r2SCAN run on barium palladium silicide BaPd4Si4 [No. 87] finished: Ba-5d N(E_F) per eV per Ba atom = 0.57, Pd-4d N(E_F) per eV per Pd atom = 0.053, Si-3p N(E_F) per eV per Si atom = 0.12
r2SCAN run on praseodymium manganese silicide PrMnSi [No. 129] finished: Pr-5d N(E_F) per eV per Pr atom = 0.76, Mn-3d N(E_F) per eV per Mn atom = 0.56, Si-3p N(E_F) per eV per Si atom = 0.098